Calculated properties

Calculations on a neutral Cd-site vacancy in ordered CdTe0.25Se0.75 [P-43m, No. 215] (Cd-rich) with r2SCAN+rVV10 yield an E_form of 3.28 eV.
With DFT-r2SCAN, we obtain for a neutral S-site vacancy (5-fold site) in Ba6ZrS8 [Fm-3m, No. 225] (30-atom cell, from the pure elements) an E_form of 4.87 eV.
Calculations on neutral antisite Zn on the Sr sublattice in SrZn2InGa [I4mm, No. 107] (25-atom cell, from the pure elements) with DFT-PBEsol yield an E_form of 2.92 eV.
Calculations on the neutral Cu interstitial in In5N2PAs2 [Cm, No. 8] (30-atom cell, from the pure elements) with DFT (LDA) (remark: doubtful: it includes the strain energy of another functional's geometry) yield an E_form of 0.54 eV.
Calculations on a neutral S-site vacancy (site 2 of 4) in Zr3S4Te2 [P3m1, No. 156] (36-atom cell, from the pure elements) with DFT-r2SCAN (remark: doubtful: it includes the strain energy of another functional's geometry) yield an E_form of 4.13 eV.